{"formula": "Ba4TiSn3S12", "sg": "I4mm", "xc": "PBEsol", "unit cell volume [Å³]": 1038, "number of atoms in the cell": 40, "volume per atom [Å³]": 25.95}
{"formula": "CaBiRhO6 (calcium bismuth rhodium oxide)", "sg": "No. 163", "xc": "r2SCAN", "unit cell volume (Z = 2) [Å³]": 245.3, "volume per atom [Å³]": 13.63}
{"formula": "Os4GeSn3", "sg": "R3", "xc": "AM05", "volume of the conventional unit cell (hexagonal axes) [Å³]": 395.5, "number of formula units Z": 3, "volume per atom [Å³]": 16.48}
{"formula": "intermetallic LaCu2Ga2", "sg": "No. 129", "xc": "PBEsol", "unit-cell volume [Å³]": 178.2, "number of formula units Z": 2}
{"formula": "MgLiTeI", "sg": "No. 156", "xc": "PBEsol", "conventional cell volume [Å³]": 119.2, "number of formula units Z": 1, "volume per atom [Å³]": 29.79}
{"formula": "MgLaNi2P2 (magnesium lanthanum nickel phosphide)", "sg": "No. 164", "xc": "LDA", "cell volume [Å³]": 91.45, "number of formula units Z": 1}
{"formula": "Bi2CoMnO6 (bismuth cobalt manganese oxide)", "sg": "No. 15", "xc": "r2SCAN+U", "cell volume [Å³]": 476.8, "number of formula units Z": 4}
{"formula": "Pb2BrI3", "sg": "No. 156", "xc": "SevenNet-l3i5+D3(BJ) (machine-learned potential)", "conventional cell volume [Å³]": 242.3, "number of formula units Z": 1, "volume per atom [Å³]": 40.38}
{"formula": "Gd3Cu3Sb4 (gadolinium copper antimonide)", "sg": "No. 220", "xc": "r2SCAN+rVV10", "volume of the unit cell (Z = 4) [Å³]": 875.6, "volume per atom [Å³]": 21.89}
{"formula": "ZrTi3O8", "sg": "P2", "xc": "PBEsol", "unit-cell volume (12 atoms) [Å³]": 128.0}
{"formula": "PbGe3Si2N8", "sg": "No. 6", "xc": "PBE", "cell volume V [Å³]": 178.8, "number of formula units Z": 1, "volume per atom [Å³]": 12.77}
{"formula": "intermetallic Cs4Au7Sn2", "sg": "No. 166", "xc": "r2SCAN", "volume of the conventional unit cell (hexagonal axes, Z = 3) [Å³]": 1231}